Simulation summary

r2SCAN run on Nb6Mg3O11 in P-3m1, at 600 K finished: lattice thermal conductivity (κ_l) along [100] = 8.4 W/mK, b-axis lattice thermal conductivity = 8.4 W/mK, lattice thermal conductivity along [001] = 7.0 W/mK
r2SCAN run on Ca2NiIrSn4 in Amm2 finished: bulk modulus B_0 = 72 GPa